Zn₂AuGe (F4̄3m) was studied in DFT-PBEsol, where its volume equals 16.4 Å³/atom.
Within DFT (r2SCAN), Sc₃NiAl₃Ge₂ (P6̄2m) is found to have a net magnetic moment of 0.00 μB/atom.
ordered Ti₀.₅Zr₀.₅C (I4₁/amd) was studied in DFT (r2SCAN), where its bulk modulus equals 240 GPa.
Within r2SCAN+rVV10, NiOBr (Pmmn) is found to have a density of 5.36 g/cm³, an energy above competing phases of 93 meV/atom, a cohesive energy of 3.84 eV/atom and a states at Fermi level of 0.29 per eV per atom.
Within DFT (LDA), a 2D slab of WS₂ (+3% in-plane biaxial strain) is found to have an energy relative to the unstrained cell of 28.02 meV/atom and a mean in-plane stress, positive in tension of 5.168 N/m.
Na₄CO₄ (I4̄2m) was studied in DFT-PBE, where its net magnetic moment equals 0.00 μB/atom.
B2 RuAl was studied in DFT (r2SCAN), where its formation energy equals -0.72 eV/atom. In the lab, it shows a formation enthalpy of -120 kJ/mol, or -0.64 eV/atom.
Within DFT (r2SCAN), LaLuO₃ (R3̄) is found to have a net magnetic moment of 0.00 μB/atom.